Computed values

| Formula | Symmetry | System | Theory | Remark | Result |
|---|---|---|---|---|---|
| monoclinic AgIr(SO4)2 | C2/m, monoclinic | Cd at the Ag position (Cd_Ag) | r2SCAN with HSE06 band edges | further charges may be stable | unpaired electrons (charge +1) 0.00; unpaired electrons (charge 0) 1 |
| PrMn7O12 | C2/m | - | r2SCAN+U | 4f levels left out | net moment without 4f moments 28.00 μB per formula unit; magnetisation without 4f moments 1.56 T; spin polarisation at Fermi level percent without 4f moments 100 |
| tetragonal Sc2Mg2Ru | I4/mmm, tetragonal | (001) facet | r2SCAN meta-GGA | - | work function 3.25 eV |
| tetragonal LaRh4In6 | I-42m, tetragonal | - | r2SCAN meta-GGA | - | interband ε2 (3 eV) 11; interband ε2 (5 eV) 7.4 |
| C5H10ErNO8 | P21 | - | r2SCAN meta-GGA | - | powder d 0.24 pm/V; largest d with pump and harmonic polarised alike 0.36 pm/V; Miller ratio 0.055 pm/V |
| monoclinic Mg16MnAl12 | Cm, monoclinic | - | r2SCAN meta-GGA | - | magnetic moment 0.00 μB/atom |
| monoclinic AcAl(PO4)2 | C2/m, monoclinic | - | r2SCAN+SOC | - | valence spin splitting 0.00 meV; valence spin splitting coefficient α 0.00 eV Å; conduction spin splitting 0.00 meV; conduction spin splitting coefficient α 0.00 eV Å |
| monoclinic LiTl2PaTe4 | P2/m, monoclinic | - | r2SCAN+rVV10 | - | energy above hull 12 meV/atom; cohesive energy 3.67 eV/atom; density 7.31 g/cm³; formation energy with spin-orbit coupling -0.748 eV/atom |